Computed values

r2SCAN meta-GGA run on Ta4W3Rh in Pmmm finished: colour parameter L* = 82, redness (a*) = 0.00, CIELAB yellow-blue coordinate b* = 7, colour coordinate C* (CIELAB) = 7
SOGGA run on BaAlInPo4 in P4222 finished: formation energy from the elements = -0.54 eV/atom
r2SCAN meta-GGA run on 3R-CaSi2 in R-3m, neutral Ca vacancy, Ca-rich finished: E_form = 2.50 eV
r2SCAN+rVV10 run on Ca3PBr3 in I4132 finished: valence-band separation E_v1 − E_v2 = 0.00 eV
r2SCAN meta-GGA run on Pt2GaGe in Pmmn finished: real part ε_1 of the complex permittivity for 633 nm light = -9.3, imaginary permittivity ε″ at 633 nm = 14
r2SCAN meta-GGA run on PbAl2S4 in Cccm finished: mean atomic volume = 23.4 Å³ per atom
r2SCAN meta-GGA run on magnesium orthogermanate (Mg2GeO4) in C2/m, (11-1) surface finished: surface ionization potential = 5.87 eV
HSE06 hybrid DFT run on Hg0.114Zn0.886Se in F-43m, random-alloy phase finished: calculated band gap including spin-orbit coupling = 1.94 eV, calculated band gap bowing parameter = 1.22 eV
vdW-DF-cx run on MnFeSe2 in P-4m2 finished: mean atomic volume = 17.7 Å³ per atom
r2SCAN+U run on VP2O7 in C2/c (remark: the magnetic order is undecided) finished: magnetic moment = 0.00 μB/atom
HSE06 hybrid DFT run on Mg4TeSe2S in P-4m2, missing Se atom (VSe) finished: (0/+2) defect level above the top of the valence band = 1.30 eV, (0/+2) defect level below the bottom of the conduction band = 1.56 eV
HSEsol run on CuPt-ordered GaAlAs2 finished: static dielectric constant ε_0 = 11.4
r2SCAN meta-GGA run on Ti4CN3(100) in Pm-3m, Ti2N2 termination above Ti2CN finished: WF = 2.81 eV
DFT (PBEsol) run on YZrCoNiAl in Pmm2, 2 + 2 superlattice finished: mean atomic volume = 16.7 Å³ per atom
r2SCAN+rVV10 run on Rb2PtAs2(010) in Cmcm, Rb termination above 2 As, from the bulk band edges (remark: The ionisation energy lies outside the usual range, so it may be wrong) finished: E_vac − E_CBM = 0.86 eV
optB88-vdW run on IrCoAl2 in Fm-3m, on the lattice of IrRhAl2 finished: electronic DOS in a window of about ±0.2 eV centered on the Fermi energy = 0.454 states/eV per atom, Fermi velocity averaged over the Fermi surface = 3.655 10⁵ m/s, spin polarisation near the Fermi level = 36.42 %, largest on-site spin moment = 0.249 μ_B